Computed values

## tetragonal Ru₄FeZr₅ in P4/mmm
r2SCAN results
maximum spin moment within an atomic sphere: 1.50 μ_B

## monoclinic CuH₂Se₂O₆ in P2₁/c
r2SCAN+U results
maximum spin moment within an atomic sphere: 0.72 μ_B
min E(other magnetic orders) − min E(altermagnetic orders): -0.2 meV per magnetic atom

## triclinic TiCrF₆ in P1̄
r2SCAN+U results
maximum spin moment within an atomic sphere: 2.43 μ_B

## tetragonal CuBa₂O₂Se in P4/mmm
r2SCAN results
maximum spin moment within an atomic sphere: 0.47 μ_B